First-principles data

[DFT-LDA] monoclinic BiBaO₃ (space group C2/m, No. 12): unit-cell volume = 319.3 Å³, number of atoms in the cell = 20, volume per atom = 15.96 Å³
[DFT (PBEsol)] CuSe (space group P6₃mc, No. 186): volume of the unit cell (Z = 2) = 78.66 Å³